Calculations on orthorhombic ordered Ta$_{3}$Te$_{1.5}$S$_{0.5}$ in Amm2 (at 6 GPa) with r2SCAN+D3(BJ) yield an electronic DOS in a window of about ±0.2 eV centered on the Fermi energy of 0.592 states/eV per atom.
Calculations on tetragonal ordered Mg$_{0.5}$Zn$_{0.5}$Pd in P4/mmm with OFR2 yield an electronic DOS in a window of about ±0.2 eV centered on the Fermi energy of 0.231 states/eV per atom and an avg. Fermi velocity v$_{F}$ of 10.28 10⁵ m/s.
Calculations on tetragonal PdAg$_{3}$Zn$_{4}$ in P4/mmm with HISS yield an electronic DOS in a window of about ±0.2 eV centered on the Fermi energy of 0.233 states/eV per atom.
Calculations on trigonal Au$_{2}$Cd$_{3}$ in P-3m1 with HSE06 hybrid DFT yield an electronic DOS in a window of about ±0.2 eV centered on the Fermi energy of 0.304 states/eV per atom.
With r2SCAN meta-GGA, we obtain for La4NiPt3Sn2 in Cm (+2% biaxial strain in the (010) plane, other dimensions held) an electronic DOS in a window of about ±0.2 eV centered on the Fermi energy of 0.663 states/eV per atom, an E(ε) − E(0) of 10.96 meV atom⁻¹ and an avg. in-plane stress (+ = tension) of 3.388 GPa.
Calculations on hexagonal ordered Ba$_{0.5}$Ca$_{0.5}$Ni$_{2}$Ge in P-6m2 with r2SCAN+rVV10 yield an electronic DOS in a window of about ±0.2 eV centered on the Fermi energy of 0.645 states/eV per atom.
With DFT-LDA, we obtain for the (11-20) facet of hexagonal Ru$_{7}$Co in P-6m2 (5.4 Å slab) an electronic DOS in a window of about ±0.2 eV centered on the Fermi energy of 1.583 states/eV per atom, a spin polarization near E$_{F}$ of -3.82 % and a maximum local spin moment of 1.406 Bohr magnetons.
With optB88-vdW, we obtain for the (11-20) facet of hexagonal V$_{4}$N$_{2}$PAs in P-6m2 (7.5 Å slab) an electronic DOS in a window of about ±0.2 eV centered on the Fermi energy of 0.727 states/eV per atom.